Calculated properties

Within r2SCAN+rVV10, a film of GdAlO3 (001) (Pnma) on Rb3AuO (110) (Pm-3m) is found to have a work of separation of 0.987 J/m², a shortest distance across of 2.14 Å and an interface dipole of 4.08 eV. Within HSE06, a (001)-oriented surface of Ba3 N2 O1 Zn1 (space group P4/mmm) (outermost layer BaO, subsurface Ba, from the bulk band edges) (remark: The ionisation energy lies outside the usual range, so it may be wrong) is found to have a surface electron affinity of 1.2 eV. Within r2SCAN with HSE06 band edges, substitutional vanadium on the Ta site in O9 Ta2 Te2 (space group P21/c) (site multiplicity 4, Wyckoff letter e, coordinates 0.37 0.0 0.6) is found to have a transition level above valence band (+1/0) of 0.97 eV, a transition level below conduction band (+1/0) of 3.71 eV, a transition level above valence band (0/-1) of 2.81 eV and a transition level below conduction band (0/-1) of 1.86 eV. Within r2SCAN+rVV10, Ag2 S1 Se3 Sn1 Sr1 (space group P1) is found to have an elastic constant (C24) of -2.3 GPa, an elastic constant (C25) of 1.6 GPa, an elastic constant (C26) of 9.0 GPa, an elastic constant (C34) of -2.0 GPa, an elastic constant (C35) of -3.0 GPa and an elastic constant (C36) of 3.9 GPa. Within rev-vdW-DF2, S4 Te2 V2 W1 (space group P3m1) (fixed Ta2WS4Te2 cell) is found to have a net moment of 0.2 μB per atom. P-3m1 Sc2C(01-11) on I4/mmm Pr2O2Te(102) was studied in r2SCAN+rVV10 (remark: this method failed a lab check: work of separation), where its work of separation equals 1.01 J/m². Within r2SCAN, a configurationally random alloy of Ni3Pt0.5Al0.5 (space group Pm-3m) is found to have a mean nearest neighbour distances (Ni–Pt) of 2.55 Å and a mean nearest neighbour distances (Ni–Al) of 2.51 Å. Pt2 Sn1 Y6 (space group Immm) was studied in r2SCAN, where its permittivity at 633 nm (ε1) equals -2.6 and its permittivity at 633 nm (ε2) equals 16. K2 Na1 Nb1 O4 (space group I-4) was studied in r2SCAN, where its distance to the next valence band equals 0.00 eV. a film of SrRuO3 (100) (Pnma) on SrCN2 (01-12) (R-3m) was studied in r2SCAN+rVV10 (remark: this method failed a lab check: work of separation), where its work of separation equals 1.48 J/m². C12H8CdI2N4O (space group P21) was studied in r2SCAN+rVV10, where its elastic constant (C44) equals 8.4 GPa, its elastic constant (C55) equals 0.9 GPa, its elastic constant (C66) equals 3.7 GPa, its elastic constant (C15) equals 0.4 GPa, its elastic constant (C25) equals -0.1 GPa and its elastic constant (C35) equals -0.6 GPa. Bi2 Cs1 K3 Zn1 (space group P63/mmc) was studied in r2SCAN + SOC, where its valence spin splitting equals 0.00 meV, its valence spin splitting coefficient α equals 0.00 eV Å, its conduction spin splitting equals 0.00 meV and its conduction spin splitting coefficient α equals 0.00 eV Å.